With r²SCAN+D4, we obtain for triclinic VTe4I (space group P-1) a conduction-band density of states effective mass of 2.81 m₀, a smallest splitting between the lowest and next conduction bands near the conduction band minimum of 0.37 eV, a smallest principal value of the conduction-band effective mass tensor of 0.47 m₀, a maximum directional electron effective mass of 3.48 m₀, an interband spacing to the next-higher band at the electron band edge of 0.71 eV and a valence-band DOS effective mass of 1.09 m₀.
Calculations on CaMnAsH (space group R-3m) with r²SCAN yield a conduction-band density of states effective mass of 3.59 m₀, a smallest principal value of the conduction-band effective mass tensor of 1.19 m₀, a maximum directional electron effective mass of 2.98 m₀, an interband spacing to the next-higher band at the electron band edge of 0.69 eV, a valence-band DOS effective mass of 2.51 m₀ and a lowest hole effective mass in any crystal direction of 0.49 m₀.